| compound | symmetry | system | method | remark | result |
|---|---|---|---|---|---|
| ordered Hf0.5Ti0.5Mo | No. 225 | - | r²SCAN | - | density of states N(E) averaged over approximately EF ± 0.2 eV 1.542 states/eV per atom; avg. Fermi velocity vF 4.416 10⁵ m/s; direction-averaged ωp 7.894 eV; bulk resistivity × MFP, directional mean 4.487 10⁻¹⁶ Ω m² |
| Ga2CaSb2 | No. 166 | - | r2SCAN+rVV10 | - | compression modulus 50 GPa |
| TiSrSiO5 | No. 15 | O-site F (F_{O}), 4e (0, 0.06, 0.25) | r2SCAN with HSE06 band edges | further charges may be stable; Its formation energy is below zero at every Fermi level, so either the crystal takes up this defect in bulk, or a competing phase that would limit it isn't listed | ZPL (h⁺ capture at q = 0) 3.70 eV; relaxation energy for hole capture in charge state 0 1.03 eV; average vibrational quantum for hole capture by a center of charge 0 89 meV; lower limit of the Huang-Rhys parameter for hole capture at q = 0 11.5; classical activation barrier to radiationless hole capture at a centre of charge 0 1.74 eV; luminescence peak if a centre of charge 0 captures a hole radiatively 2.67 eV |
| BiSr4Te2Br | No. 139 | - | HSE | - | theoretical minimum direct band gap 1.666 eV |
| Rb2Cu3NiF12 | C2 | - | r2SCAN+U | - | number of electrons in occupied 4p states per Rb atom 6.0; Rb 4p-band center vs. VBM (occupied states) -8.43 eV; number of electrons in occupied 3d states per Cu atom 8.8; Cu 3d-band center vs. VBM (occupied states) -4.71 eV; number of electrons in occupied 3d states per Ni atom 8.1; Ni 3d-band center vs. VBM (occupied states) -1.78 eV |
| BaAu2Ga2 | I4/mmm | +2.25% uniaxial strain along [001], other dimensions held | GGA-PBEsol | - | lowest optical-branch frequency at the BZ center (negative for an imaginary mode) 57.51 cm^-1 |
| CdHg2SeS2 | No. 36 | - | r2SCAN+rVV10 | - | energy above the ground-state hull 43 meV per atom; E_coh 2.33 eV/atom; volumetric mass density 6.86 g/cm3; E_form (SOC) -0.391 eV/atom |
| RhSc3C4 (001) | No. 12 | outermost layer 2 C, subsurface 2 Sc, 2 C and Rh | r²SCAN | - | work function Φ 2.84 eV |
| GeSbS | No. 52 | - | r2SCAN+SOC | - | Seebeck coefficient S (undoped, DOS scattering, 900 K) -822 μV/K |
| Cr2Sc4Mn3O12 | No. 141 | - | r²SCAN | - | atomic volume 11.7 A^3/atom |
| C6H4Cl5NSTe2 | No. 2 | - | r2SCAN+rVV10 | - | number of electrons in occupied 2p states per C atom 2.7; C 2p-band center vs. VBM (occupied states) -4.70 eV; number of electrons in occupied 1s states per H atom 0.7; H 1s-band center vs. VBM (occupied states) -5.47 eV; number of electrons in occupied 2p states per N atom 3.7; N 2p-band center vs. VBM (occupied states) -4.15 eV |
| Ba3P6O6N8 | No. 147 | T/K = 300 | r²SCAN | - | a-axis lattice thermal conductivity of a single 100 nm grain 3.7 W/(m K); phonon thermal conductivity in the b direction inside one 100 nm grain 3.7 W/(m K); lattice contribution to the thermal conductivity along c within one grain of size 100 nm 1.8 W/(m K) |
| MnPbBr6 | No. 162 | - | r2SCAN+U+rVV10 | - | electron effective mass in the ab plane 4.5 m_e; effective mass of electrons along the crystallographic c axis 8.5 m_e |
| Y5Bi4Te | I4/m | - | r2SCAN+rVV10 | - | atomic volume 30.7 A^3/atom |
| GaRh5Mg2B2 | No. 127 | B-site Al (Al_{B}), 1/8 substitution | PET-MAD-S 1.6 (machine-learned potential) | - | substitutional energy 0.88 eV |
| SnSiF6 | C2/c | at 300 K | r²SCAN | - | lattice thermal conductivity κL in the a direction 1.2 W/(m K); LTC along the b-axis 0.83 W/(m K); κL along c 1.1 W/(m K) |
| NbTlCsCl6 | No. 15 | - | r2SCAN+rVV10 | - | Curie–Weiss temperature 5.8 K |
| Au4Mg | No. 87 | - | r²SCAN | - | elastic stiffness C16 -9.4 GPa |
| PtIr7 | No. 225 | 193Ir nuclear gamma resonance (NGR) spectrum | r²SCAN | - | average Mössbauer isomer shift (IS) referenced to iridium metal -0.10 mm/s |
| TaZr2SiC4 | No. 156 | +3% biaxial strain parallel to (11-20), zero out-of-plane strain | rev-vdW-DF2 | - | theoretical energy gap 0.00 eV |
| Ba2CN2Br2 | C2/m | neutral Br interstitial, 28-atom cell, from the pure elements | SevenNet-0+D3(BJ) (machine-learned potential) | - | formation energy -0.78 eV |
| SiO2 | No. 122 | H at an interstitial site (H_{i}) | r2SCAN with HSE06 band edges | - | (+/0) thermodynamic transition level above the valence band edge 4.87 eV; (+/0) thermodynamic transition level below the conduction band edge 2.84 eV; (0/−) thermodynamic transition level above the valence band edge 5.09 eV; (0/−) thermodynamic transition level below the conduction band edge 2.62 eV |
| Ta4CN | No. 164 | - | SevenNet-l3i5 (machine-learned potential) | - | elastic constant C44 91.57 GPa; Voigt-Reuss-Hill Poisson ratio ν_VRH 0.346; vL (polycrystal) 5.058 km s⁻¹; polycrystalline transverse sound velocity 2.454 km s⁻¹; ΘD (elastic) 342.1 K |
| CuSc2Ge2 | No. 12 | - | r²SCAN | - | copper electric field gradient (Vzz) 1.24 ×10²¹ V/m²; asymmetry parameter η of the Cu EFG tensor 0.53; unsigned quadrupole coupling constant (QCC) of Cu 6.58 MHz; frequency of the uppermost Cu NQR line 3.44 MHz |
| CdAg2SiS4 | No. 121 | - | r2SCAN+SOC | - | spin splitting ΔEVB 4 meV; linear spin-splitting coefficient for holes 0.17 eV Å; magnitude of the conduction-band spin splitting 0.00 meV |
| Ni4ZnCu3O12 | No. 204 | - | r2SCAN+U | - | interband contribution to ε2 at 0.5 eV 22; interband contribution to ε2 at 0.75 eV 20; interband contribution to ε2 at 1 eV 18; interband contribution to ε2 at 1.25 eV 11; interband contribution to ε2 at 1.5 eV 11; interband contribution to ε2 at 2 eV 7.4 |
| marcasite-type OsTe2 | - | Te-site F (F_{Te}) | r2SCAN with HSE06 band edges | further charges may be stable | number of unpaired spins in charge state +1 0.00; number of unpaired spins in charge state 0 1; number of unpaired spins in charge state -1 0.00 |
| ZnPd2Zr | No. 59 | - | r²SCAN | - | ΔEf -0.70 eV/atom |
| ordered Mo0.25W0.75O3 | No. 6 | - | r²SCAN | - | Γ-point frequency of the computational cell's topmost phonon branch 1051 cm^-1 |
| AmKO4 | No. 15 | - | r²SCAN | - | number of electrons in occupied 2p states per O atom 4.4; O 2p-band center vs. VBM (occupied states) -2.66 eV |
| Zr4C2P | No. 63 | - | r²SCAN | - | average Bader volume per Zr atom 14.2 Å3; average Bader volume per C atom 15.2 Å3; average Bader volume per P atom 23.7 Å3 |
| NbAs(101) on a RbSmS2(10-14) substrate, fit 3 | - | - | r2SCAN+rVV10 | this method failed a lab check: work of separation | ideal work of separation (W_sep) 0.814 J/m² |